Calculated properties

HSE06 hybrid DFT predicts that a vacancy on the indium sublattice in InGaN2 (I-42d, tetragonal) (remark: further charges may be stable) has a (+3/+2) CTL above the VBM of 1.03 eV and a (+3/+2) CTL below the CBM of 0.47 eV. r2SCAN+rVV10 predicts that tetragonal NbP (001)/cementite-type Cr3C (001) has a smallest cross-interface atomic separation of 2.36 Å. PBEsol + spin-orbit coupling predicts that BaIrAl2 (Cmcm, orthorhombic) has an a-axis resistivity at 300 K of 32 micro-ohm cm, a b-axis resistivity at 300 K of 120 micro-ohm cm and a ρc(300 K) of 37 micro-ohm cm. r2SCAN meta-GGA gives La3PdAu3 (Imm2, orthorhombic) an electronic density of states N(EF) with SO coupling of 0.73 per eV per atom. r2SCAN meta-GGA predicts that olivine lithium magnesium orthophosphate (for T = 300 K) has a phononic part of the thermal conductivity for heat flow along the crystallographic a axis of 4.3 W/mK, a κL along b of 6.3 W/mK and a κ_lat (c axis) of 5.7 W/mK. Experimentally, LiMgPO4 (Pnma) has a thermal conductivity of 7.1 W/(m K) (ceramic, tape sintered at 950 C). r2SCAN meta-GGA predicts that LaVO2(IO3)4·H2O (P2_1, monoclinic) has an electron effective mass along the b axis of 15 m_0 and an effective mass of electrons at an angle of 9° to the crystallographic a axis of 26 m_0. HSE06 + spin-orbit coupling predicts that the interface of GaN with In0.25Al0.375Ga0.375N grown on GaN(0001) (remark: this method failed a lab check: barrier for holes) has a valence band discontinuity ΔEv (positive if higher in GaN) of -0.045 eV. derived from HSE06 and from an estimate of the branch point (r2SCAN) predicts that wurtzite-derived Zn2PN3 has a shifted branch point energy EBP above the conduction band edge of -1.804 eV. r2SCAN meta-GGA gives SrCuZnGa2 (I-4m2, tetragonal) a product of resistivity and electron mean free path along the least favourable axis of 12.5 ×10⁻¹⁶ Ω m². r2SCAN+U gives RbNaPuCl6 (P-31c, trigonal) a net magnetization of 0.44 Bohr magnetons per atom. HSE06 hybrid DFT predicts that SrV4O8 (C2/m, monoclinic) has a calculated band-gap energy of 1.95 eV. r2SCAN+rVV10 gives K2LiTiAs2 (Ibam, orthorhombic) an rms vibrational amplitude of potassium along a single axis at T = 298 K of 0.136 Å, an rms vibrational amplitude of lithium along a single axis at T = 298 K of 0.137 Å, an rms vibrational amplitude of titanium along a single axis at T = 298 K of 0.094 Å and an rms vibrational amplitude of arsenic along a single axis at T = 298 K of 0.105 Å.